Simulation summary

Ni₃Ir (space group #12) by PBEsol+DMFT => γ 31.312 mJ/(mol K²)
C₂H₁₀N₂O₁₂S₄Zn₃ (space group #15) by r2SCAN+rVV10 => vibrational contribution to the entropy at 50 K 56 J/(mol K), vibrational contribution to the entropy at 100 K 162 J/(mol K), vibrational contribution to the entropy at 200 K 353 J/(mol K), vibrational contribution to the entropy at 298 K 505 J/(mol K), vibrational contribution to the entropy at 600 K 865 J/(mol K), vibrational contribution to the entropy at 1000 K 1195 J/(mol K)
W₅Ti₃ (space group #229) by PBEsol+DMFT => γ 29.000 mJ/(mol K²)
Ba2IrCuAl4 (space group Amm2) by r²SCAN => energy above the ground-state hull 6 meV atom⁻¹, cohesive energy 4.18 eV atom⁻¹, D(EF) 0.54 per eV per atom, Sommerfeld parameter γ from the bare DOS at EF 10.16 mJ/(mol K²), ρ 5.54 g/cc, formation energy with SOC -0.492 eV atom⁻¹
Au₄Mn (space group #87) by r²SCAN => Cv(50 K) 68.5 J/(mol K), Cv(100 K) 104.0 J/(mol K), Cv(200 K) 119.0 J/(mol K), Cv(298 K) 122.0 J/(mol K), Cv(600 K) 124.0 J/(mol K), Cv(1000 K) 124.5 J/(mol K)
Be5Fe (space group F-43m), +1.5% uniaxial strain along [001] by PBEsol+DMFT => γ 26.868 mJ/(mol K²)
Pt₉Zr₂Y (space group #123) by r²SCAN => energy above the ground-state hull 0.0 meV atom⁻¹, cohesive energy 6.67 eV atom⁻¹, D(EF) 0.29 per eV per atom, Sommerfeld parameter γ from the bare DOS at EF 8.3 mJ/(mol K²), ρ 16.94 g/cc, formation energy with SOC -1.077 eV atom⁻¹
Mg3HfTi2Ag6 (space group Cmmm) by PBEsol+DMFT => γ 40.55 mJ/(mol K²)
Ni2Sc2O7 (space group Fd-3m) by r2SCAN+U => Cv(50 K) 12 J/(mol K), Cv(100 K) 55 J/(mol K), Cv(200 K) 141 J/(mol K), Cv(298 K) 192 J/(mol K), Cv(600 K) 249 J/(mol K), Cv(1000 K) 265 J/(mol K)
Y₄PTeSe₂ (space group #10) by r2SCAN+rVV10 => energy above the ground-state hull 42 meV atom⁻¹, cohesive energy 5.52 eV atom⁻¹, D(EF) 0.36 per eV per atom, Sommerfeld parameter γ from the bare DOS at EF 6.80 mJ/(mol K²), ρ 5.62 g/cc, formation energy with SOC -1.915 eV atom⁻¹
Zr2W3TiC6 (space group P4mm) by PBEsol+DMFT => γ 10.34 mJ/(mol K²)
Sn₂Ba (space group #227) by r²SCAN => energy above the ground-state hull 132 meV atom⁻¹, cohesive energy 3.42 eV atom⁻¹, D(EF) 0.53 per eV per atom, Sommerfeld parameter γ from the bare DOS at EF 3.75 mJ/(mol K²), ρ 6.47 g/cc, formation energy with SOC -0.564 eV atom⁻¹
MoWSi₂C₄ (space group #156) by PBEsol+DMFT => γ 9.840 mJ/(mol K²)
PtPd₆Mg₂ (space group #136) by r²SCAN => energy above the ground-state hull 4 meV atom⁻¹, cohesive energy 4.19 eV atom⁻¹, D(EF) 0.87 per eV per atom, Sommerfeld parameter γ from the bare DOS at EF 18.45 mJ/(mol K²), ρ 10.72 g/cc, formation energy with SOC -0.437 eV atom⁻¹
Na6IF12 (space group R-3) by r²SCAN => energy above the ground-state hull 108 meV atom⁻¹, cohesive energy 3.28 eV atom⁻¹, D(EF) 0.28 per eV per atom, Sommerfeld parameter γ from the bare DOS at EF 12.3 mJ/(mol K²), ρ 2.92 g/cc, formation energy with SOC -2.318 eV atom⁻¹
AuPdMn (space group #8) by r²SCAN => energy above the ground-state hull 28 meV atom⁻¹, cohesive energy 3.97 eV atom⁻¹, D(EF) 0.31 per eV per atom, Sommerfeld parameter γ from the bare DOS at EF 2.16 mJ/(mol K²), ρ 12.59 g/cc, formation energy with SOC -0.397 eV atom⁻¹
GaIn₂MgSr (space group #119) by r²SCAN => energy above the ground-state hull 49 meV atom⁻¹, cohesive energy 2.63 eV atom⁻¹, D(EF) 0.24 per eV per atom, Sommerfeld parameter γ from the bare DOS at EF 2.80 mJ/(mol K²), ρ 5.22 g/cc
HfSH2 (space group R3m) by r²SCAN => lowest Γ-point phonon frequency excluding acoustic modes (imaginary reported as negative) 250.6 cm-1, αV/3 (300 K) 6.580 ×10⁻⁶ K⁻¹, basal-plane linear expansion coefficient α⊥ at 300 K 6.641 ×10⁻⁶ K⁻¹, linear expansion coefficient α∥c at 300 K 6.456 ×10⁻⁶ K⁻¹, Grüneisen coefficient at a temperature of 300 K 1.269, heat capacity Cp at 300 K 53.80 J/(mol K)
Ru₂W (space group #141), (001)-oriented surface, 11.7 Å film by PBEsol+DMFT => γ 6.582 mJ/(mol K²)
Cr₂O (space group #164) by PBEsol+DMFT (remark: not the ground state) => γ 20.304 mJ/(mol K²)
Ag–Ge–Te glass (19 at.% Ag, 30 at.% Ge and 51 at.% Te) by r2SCAN+rVV10 (remark: a learned potential made the glass) => vibrational entropy (300 K) 5.71 k_B per atom, E_ZPE 19.3 meV atom⁻¹
La2Zn4In3Ga (space group P-4m2) by r²SCAN => energy above the ground-state hull 54 meV atom⁻¹, cohesive energy 2.86 eV atom⁻¹, D(EF) 0.30 per eV per atom, Sommerfeld parameter γ from the bare DOS at EF 7.1 mJ/(mol K²), ρ 7.16 g/cc
Co5Ga (space group C2/m) by r²SCAN => energy above the ground-state hull 41 meV atom⁻¹, cohesive energy 4.43 eV atom⁻¹, D(EF) 0.71 per eV per atom, Sommerfeld parameter γ from the bare DOS at EF 10.08 mJ/(mol K²), ρ 8.93 g/cc
GaCoHf₄ (space group #97) by r²SCAN => energy above the ground-state hull 92 meV atom⁻¹, cohesive energy 5.78 eV atom⁻¹, D(EF) 0.73 per eV per atom, Sommerfeld parameter γ from the bare DOS at EF 10.38 mJ/(mol K²), ρ 12.48 g/cc, formation energy with SOC -0.283 eV atom⁻¹